Calculated properties

At the r2SCAN level, NiPdSi (Pnma) shows a calculated electronic band gap of 0.00 eV.
At the HSE06 level, BrCl (bromine monochloride) (P1̄) shows a calculated electronic band gap of 1.50 eV.
According to B3LYP, BeZn2S3 (P3m1) has a calculated electronic band gap of 4.51 eV.
At the PBE0@PBE level, Ag2Na2Cl3Br (Pmm2) shows a calculated electronic band gap of 4.42 eV.
At the PBE level, Na₃BS₃ (sodium orthothioborate) (R32) shows a calculated electronic band gap of 2.47 eV.
According to r2SCAN, Ti₈Co₁₆Ga₃Ge₄C₂ (R3̄m) has a calculated electronic band gap of 0.00 eV.
At the HSEsol level, half-Heusler YNiSb (under uniaxial strain of +3% in the [001] direction) shows a calculated electronic band gap of 0.37 eV.
At the HSE06 level, KLi₂BAs₂ (I4/mmm) shows a calculated electronic band gap of 1.92 eV.
At the r²SCAN+rVV10 level, Na₂AgCl₃ (I4/mmm) shows a calculated electronic band gap of 2.51 eV.
According to HSE06, Pb₂HgO₂Br₂ (C2/m) has a calculated electronic band gap of 2.99 eV.
At the r2SCAN level, Ca₂RhH₅ (I4mm) shows a calculated electronic band gap of 0.88 eV.
At the GW (G0W0 from PBE) level, KO₃Br (R3m) (+3.6% (0001) biaxial strain) shows a calculated electronic band gap of 6.42 eV.
According to LDA, Ca2Si (Fm-3m) has a calculated electronic band gap of 0.42 eV. Experimentally, Ca2Si (Pnma) has a band gap of 0.9 eV (298 K, from conductivity slope or optical absorption edge, not stated which).
At the HSE06 level, ThTi₂O₆ (thorium titanate) (C2/c) shows a calculated electronic band gap of 4.91 eV.
According to r2SCAN, La₂YIn (P4/mmm) has a calculated electronic band gap of 0.00 eV.
According to r2SCAN, ScTa3N3 (P63mc) (no spin) has a calculated electronic band gap of 0.00 eV.
At the HSE06 level, LuBeF5 (Pnma) shows a calculated electronic band gap of 9.71 eV.
At the HSE06+D3 level, Cl₂O₄ (dichlorine tetroxide) (P2₁2₁2₁) shows a calculated electronic band gap of 5.26 eV.
According to HSE06@PBE, AlBP₂ (P3m1) (+0.5% (112̄0) biaxial strain) has a calculated electronic band gap of 1.03 eV.
According to r2SCAN, WFe4CoAl4 (P4/mmm) has a calculated electronic band gap of 0.00 eV.
According to PBE, Ni3Si (Pm-3m) has a calculated electronic band gap of 0.00 eV. In the lab, Ni3Si (Pm-3m) shows a band gap of 0 eV (metallic, no gap).
According to HSE06, Cr₂Se₂IBr (Ama2) has a calculated electronic band gap of 0.60 eV.
According to r²SCAN+U, scheelite-type SrMoO4 (I41/a) has a calculated electronic band gap of 4.20 eV.
At the r2SCAN level, SrLuMoH₇ (P3m1) shows a calculated electronic band gap of 1.14 eV.